Simulation summary

ordered Mg$_{0.25}$Hg$_{0.75}$S (P$\bar{4}$3m, no. 215) / r²SCAN, static, by perturbation theory / maximum co-polarised NLO coefficient d in the static limit 52.75 pm/V / powder-averaged static SHG coefficient 38.61 pm/V